Computed values

rev-vdW-DF2 gives rock-salt uranium monoxide a total magnetic moment of 1.91 μB/formula unit.
r2SCAN+rVV10 predicts that Bi$_{2}$SeS$_{2}$ [Pnma, #62] has a total magnetic moment of 0.00 μB per formula unit.